formula	functional	remark	result
amorphous Hf2Ta2O9 on GaN	r2SCAN with hybrid band edges	a learned potential made the glass	valence-edge offset (barrier for holes from GaN into Hf2Ta2O9) 1.339 eV
Ga/a-HfSiO4	r2SCAN with HSE06 band edges	a learned potential made the glass; doubtful	E_F − E_v at the interface 4.53 eV